Simulation summary

Calculations on glassy Cu-Fe-Al-P (21 at.% Fe, 19 at.% Al and 5 at.% P, balance Cu) with DFT-r2SCAN (remark: a learned potential made the glass; some cells are partly ordered) yield a harmonic heat capacity (500 K) of 0.455 J/(g K) and a harmonic heat capacity (600 K) of 0.459 J/(g K).

Calculations on SiN0.852 glass (2.782 g/cc) with r2SCAN+rVV10 (remark: a learned potential made the glass) yield a harmonic heat capacity (100 K) of 0.187 J/(g K), a harmonic heat capacity (150 K) of 0.347 J/(g K), a harmonic heat capacity (200 K) of 0.490 J/(g K), a harmonic heat capacity (250 K) of 0.610 J/(g K), a harmonic heat capacity (300 K) of 0.707 J/(g K) and a harmonic heat capacity (400 K) of 0.846 J/(g K).

With r2SCAN+rVV10, we obtain for amorphous Hf37La31Al25Zr7 oxide (remark: a learned potential made the glass) a harmonic heat capacity (100 K) of 0.147 J/(g K), a harmonic heat capacity (150 K) of 0.217 J/(g K), a harmonic heat capacity (200 K) of 0.273 J/(g K), a harmonic heat capacity (250 K) of 0.314 J/(g K), a harmonic heat capacity (300 K) of 0.344 J/(g K) and a harmonic heat capacity (400 K) of 0.383 J/(g K).

Calculations on Se-As-Te-S glass (17 at.% As, 13 at.% Te and 12 at.% S, balance Se) with r2SCAN+rVV10 (remark: a learned potential made the glass) yield a harmonic heat capacity (100 K) of 0.225 J/(g K), a harmonic heat capacity (150 K) of 0.263 J/(g K), a harmonic heat capacity (200 K) of 0.283 J/(g K), a harmonic heat capacity (250 K) of 0.293 J/(g K), a harmonic heat capacity (300 K) of 0.300 J/(g K) and a harmonic heat capacity (400 K) of 0.306 J/(g K).

With DFT-r2SCAN, we obtain for glassy Co-B-Mo (10 at.% B and 9 at.% Mo, balance Co) (remark: a learned potential made the glass) a harmonic heat capacity (100 K) of 0.221 J/(g K), a harmonic heat capacity (150 K) of 0.302 J/(g K), a harmonic heat capacity (200 K) of 0.347 J/(g K), a harmonic heat capacity (250 K) of 0.373 J/(g K), a harmonic heat capacity (300 K) of 0.389 J/(g K) and a harmonic heat capacity (400 K) of 0.407 J/(g K).

Calculations on Si32.7Ba2.3Al1.9B1.9O36N25 glass with r2SCAN+rVV10 (remark: a learned potential made the glass) yield a harmonic heat capacity (500 K) of 0.871 J/(g K) and a harmonic heat capacity (600 K) of 0.931 J/(g K).

Calculations on amorphous Ge45Se39Te16 with r2SCAN+rVV10 (remark: a learned potential made the glass) yield a harmonic heat capacity (100 K) of 0.214 J/(g K), a harmonic heat capacity (150 K) of 0.252 J/(g K), a harmonic heat capacity (200 K) of 0.270 J/(g K), a harmonic heat capacity (250 K) of 0.279 J/(g K), a harmonic heat capacity (300 K) of 0.284 J/(g K) and a harmonic heat capacity (400 K) of 0.290 J/(g K).

Calculations on glassy Zr-Ca-Ti-P (28 at.% Ca, 16 at.% Ti and 5 at.% P, balance Zr) with DFT-r2SCAN (remark: a learned potential made the glass; the alloy has partly unmixed) yield a harmonic heat capacity (500 K) of 0.366 J/(g K) and a harmonic heat capacity (600 K) of 0.368 J/(g K).

With r2SCAN+rVV10, we obtain for Se-Sb-As glass (22 at.% Sb and 18 at.% As, balance Se) (remark: a learned potential made the glass) a harmonic heat capacity (100 K) of 0.211 J/(g K), a harmonic heat capacity (150 K) of 0.245 J/(g K), a harmonic heat capacity (200 K) of 0.261 J/(g K), a harmonic heat capacity (250 K) of 0.269 J/(g K), a harmonic heat capacity (300 K) of 0.273 J/(g K) and a harmonic heat capacity (400 K) of 0.278 J/(g K).

With r2SCAN+rVV10, we obtain for HZO glass (Hf:Zr = 83:17) (remark: a learned potential made the glass) a harmonic heat capacity (500 K) of 0.341 J/(g K) and a harmonic heat capacity (600 K) of 0.353 J/(g K).

With r2SCAN+rVV10, we obtain for amorphous Si66Zr19La15 oxynitride with 35% N (remark: a learned potential made the glass) a harmonic heat capacity (500 K) of 0.660 J/(g K) and a harmonic heat capacity (600 K) of 0.697 J/(g K).

With DFT-r2SCAN, we obtain for glassy TaCu (remark: a learned potential made the glass; some cells are partly ordered) a harmonic heat capacity (100 K) of 0.142 J/(g K), a harmonic heat capacity (150 K) of 0.171 J/(g K), a harmonic heat capacity (200 K) of 0.184 J/(g K), a harmonic heat capacity (250 K) of 0.191 J/(g K), a harmonic heat capacity (300 K) of 0.195 J/(g K) and a harmonic heat capacity (400 K) of 0.199 J/(g K).

Calculations on Se-As-Ge glass (22 at.% As and 14 at.% Ge, balance Se) with r2SCAN+rVV10 (remark: a learned potential made the glass) yield a harmonic heat capacity (500 K) of 0.316 J/(g K) and a harmonic heat capacity (600 K) of 0.318 J/(g K).

Calculations on glassy Co-Hf-Mo (15 at.% Hf and 6 at.% Mo, balance Co) with DFT-r2SCAN (remark: a learned potential made the glass) yield a harmonic heat capacity (500 K) of 0.307 J/(g K) and a harmonic heat capacity (600 K) of 0.309 J/(g K).

Calculations on Al33.6Y7.3B4.5O27.9N26.8 glass with r2SCAN+rVV10 (remark: a learned potential made the glass) yield a harmonic heat capacity (500 K) of 0.853 J/(g K) and a harmonic heat capacity (600 K) of 0.899 J/(g K).

Calculations on amorphous Si30Sn27Ga23In20 oxide with r2SCAN+rVV10 (remark: a learned potential made the glass) yield a harmonic heat capacity (100 K) of 0.185 J/(g K), a harmonic heat capacity (150 K) of 0.277 J/(g K), a harmonic heat capacity (200 K) of 0.350 J/(g K), a harmonic heat capacity (250 K) of 0.407 J/(g K), a harmonic heat capacity (300 K) of 0.451 J/(g K) and a harmonic heat capacity (400 K) of 0.512 J/(g K).

Calculations on amorphous Zn80In20 oxide with r2SCAN+rVV10 (remark: a learned potential made the glass) yield a harmonic heat capacity (500 K) of 0.518 J/(g K) and a harmonic heat capacity (600 K) of 0.531 J/(g K).